First-principles data

| compound | symmetry | case | method | maximum PF/τ at 300 K [×10¹⁰ W/(m K² s)] | maximum PF/τ at 600 K [×10¹⁰ W/(m K² s)] | maximum PF/τ at 900 K [×10¹⁰ W/(m K² s)] |
|---|---|---|---|---|---|---|
| rhombohedral Sn2O3 | #148 | hole transport | r2SCAN with spin–orbit coupling | 3.5 | 14 | 29 |